Simulation summary

Within HSE, a random alloy of Ti0.744Zr0.256S2 (space group P-3m1) is found to have an Ec(k ≈ (0, 0.35, 0.33)) − E_VBM of 1.11 eV.

A random mixed crystal of As2S1.5Se1.5 (space group P2_1/c) was studied in HSE, where its Eg to the CB edge at Γ equals 2.32 eV and its Ec(k ≈ (0.23, 0.31, −0.28)) − E_VBM equals 2.34 eV.

A random alloy of PdS0.5Se1.5 (space group Pbca) was studied in HSE, where its Ec(k ≈ (0.29, 0.36, 0)) − E_VBM equals 0.84 eV.